Calculated properties

r²SCAN run on Sc3CoIr2Sn3 intermetallic (P-62m), recoil-free γ-ray resonance absorption by iridium-193 finished: Ir isomer shift relative to Ir metal = 0.49 mm/s
r²SCAN run on Zr3CuZn3 (Imm2) finished: Vzz(Cu) = 6.05 ×10²¹ V/m², Cu quadrupolar asymmetry parameter ηQ = 0.04, size of the Cu NMR quadrupolar coupling CQ = 32.2 MHz, highest ν_NQR(Cu) = 16.1 MHz
r²SCAN+D3(BJ)-ATM run on SrBiBS4 (C2/m) finished: mean clamped-ion dielectric constant = 6.135, n_avg (long-wavelength limit, mean over directions) = 2.477
r²SCAN run on CaGaO4B (Ccc2) finished: C44 = 14.5 GPa, C55 = 35.6 GPa, C66 = 29.1 GPa
r²SCAN run on Pd2Bi3 intermetallic (P63/mmc), (10-11)-oriented surface finished: surface energy per unit area = 0.5 J/m²
r²SCAN run on RbMnAsO (Pmc21) finished: electron density-of-states effective mass = 2.3 m_0, effective DOS Nc (T = 300 K) = 8.9e+19 per cm³, E(next same-spin CB) − E(lowest CB) = 0.02 eV, mh* = 0.77 m_0, valence band DOS mass = 3.6 m_0, VB effective density of states at 300 K = 1.7e+20 per cm³
r²SCAN run on Zn2SiSe4 (I-42m) finished: Zn-projected ⟨ωph⟩ = 143 cm-1, Si-projected ⟨ωph⟩ = 368 cm-1, Se-projected ⟨ωph⟩ = 154 cm-1
r²SCAN run on AgSbAsO6 (C2/c) finished: G = 50.3 GPa, Young modulus = 132 GPa, Poisson's ratio (μ) = 0.31, mass per unit volume = 6.18 g/cm³, bulk modulus of elasticity = 98.2 GPa, AU = 1.6
MACE-MPA-0 (machine-learned potential) run on AlNbO4 (aluminum niobium oxide) (F-43m) finished: Voigt–Reuss–Hill shear modulus = 17.29 GPa, VRH-averaged elastic modulus E = 48.44 GPa, elastic constant C11 = 96.10 GPa, elastic constant C12 = 73.63 GPa, elastic constant C44 = 23.09 GPa, VRH Poisson's ratio = 0.401
r²SCAN+rVV10 run on PtAu2InBi intermetallic (P3m1) finished: density of states N(E) averaged over approximately EF ± 0.2 eV = 0.395 states/eV per atom
r²SCAN+rVV10 run on Dy2CdTe4 (dysprosium cadmium telluride) (Fd-3m) finished: root-mean-square displacement of Dy along one axis at 298 K = 0.124 Å, root-mean-square displacement of Cd along one axis at 298 K = 0.132 Å, root-mean-square displacement of Te along one axis at 298 K = 0.121 Å
r²SCAN+rVV10 run on glassy Ge39P5Te56 (remark: a learned potential made the glass) finished: specific heat capacity in the harmonic approximation at 500 K = 0.243 J/g·K, specific heat capacity in the harmonic approximation at 600 K = 0.244 J/g·K
r²SCAN run on kesterite-type SnZnCu2S4 finished: static dielectric constant κ = 12
r²SCAN run on skutterudite Ge3Ir2S3 finished: 4s orbital population per Ge atom (occupied states) = 1.5, Ge 4s-band center vs. VBM (occupied states) = -8.72 eV, 4p orbital population per Ge atom (occupied states) = 2.4, Ge 4p-band center vs. VBM (occupied states) = -4.25 eV, 5d orbital population per Ir atom (occupied states) = 7.9, Ir 5d-band center vs. VBM (occupied states) = -3.32 eV
EAM (force field) run on TaNi intermetallic (P4/nmm) finished: mean atomic volume = 14 Å³/atom
GGA-PBEsol run on VGa (Cmmm) (remark: doubtful: it relaxed to a cell whose proportions differ from the given one's by over 8%) finished: compression modulus = 165 GPa
r²SCAN+rVV10 with HSE06 band edges run on Na3DyCl6 (sodium dysprosium chloride) (P21/c), H_i, in the growth that favours it most finished: formation energy with the Fermi level at midgap = 1.98 eV
r²SCAN run on Sc2PdAuGa4 intermetallic (Amm2) finished: density of states N(E) averaged over approximately EF ± 0.2 eV = 0.246 states/eV per atom
HSE run on amorphous Si86Ta14 oxynitride with 22% N (remark: a learned potential made the glass) finished: calculated electronic band gap taking tail states into account = 3.585 eV
GGA-PBEsol run on ScNiAlN (scandium nickel aluminum nitride) (P4/nmm) finished: density of states N(E) averaged over approximately EF ± 0.2 eV = 0.442 states/eV per atom, Voigt–Reuss–Hill shear modulus = 59.03 GPa, VRH-averaged elastic modulus E = 156.9 GPa, elastic constant C11 = 201.9 GPa, elastic constant C12 = 132.7 GPa, elastic constant C13 = 110.7 GPa
r²SCAN shifted to the HSE06 gap run on Y6OsO12 (yttrium osmium oxide) (R-3) finished: static refractive index n(0) = 2.15, high-frequency dielectric constant = 4.61, real part of the complex refractive index at 589 nm = 2.19, zero-frequency electronic birefringence Δn(0) = 0.161, 589 nm birefringence = 0.099, direct absorption onset at α = 1 μm⁻¹ = 1.52 eV
GGA-PBEsol run on RbNa2AgSO (Pmn21) finished: compression modulus = 25 GPa
r²SCAN with HSE06 band edges run on AlGeO3 (P-31m), F_O (remark: further charges may be stable) finished: charge-state transition level (−1/+1) referenced to the VBM = 3.30 eV, charge-state transition level (−1/+1) under the CBM = 1.73 eV
r²SCAN run on YAu4Ga2Al intermetallic (R-3m) finished: reflectance (λ = 450 nm) = 60 %, reflectance (λ = 550 nm) = 63 %, reflectance (λ = 633 nm) = 65 %, reflectance (λ = 650 nm) = 67 %
r²SCAN run on La2Cu4Zn3In intermetallic (P-4m2) finished: size of the In NMR quadrupolar coupling CQ = 82.6 MHz, highest ν_NQR(In) = 13.8 MHz
r²SCAN run on AlHgSbSe (R3m) (remark: without LO-TO splitting) finished: maximum zone-center phonon frequency (no LO-TO splitting) = 352 cm-1
r²SCAN run on Ba3Al2F12 (barium aluminum fluoride) (Pnnm), neutral V_F, site 4g at 0.04 0.86 0, F-rich finished: unrelaxed defect formation energy = 6.73 eV, change in net magnetisation = 1 μ_B
r²SCAN+rVV10 run on BaRh4Bi12 intermetallic (Im-3) finished: mean atomic volume = 27 Å³/atom
r²SCAN+rVV10 run on RbNa2NpBr6 (rubidium sodium neptunium bromide) (R3) finished: energy above hull (E_hull) = 56 meV atom⁻¹, energy of cohesion = 3.55 eV/atom, mass per unit volume = 4.17 g/cm³, formation energy with SOC = -1.837 eV/atom
r²SCAN run on SrFeSbO5 (Pbam) finished: G = 59 GPa, Young modulus = 153 GPa
r²SCAN run on Li4TiSe4 (lithium titanium selenide) (I-42m) finished: 3d orbital population per Ti atom (occupied states) = 2.8, Ti 3d-band center vs. VBM (occupied states) = -1.62 eV, 4p orbital population per Se atom (occupied states) = 5.0, Se 4p-band center vs. VBM (occupied states) = -1.40 eV
r²SCAN run on Ti4Ni15Zn intermetallic (P4/mmm) finished: average Bader volume per Ti atom = 8.8 Å^3, average Bader volume per Ni atom = 12.0 Å^3, average Bader volume per Zn atom = 10.5 Å^3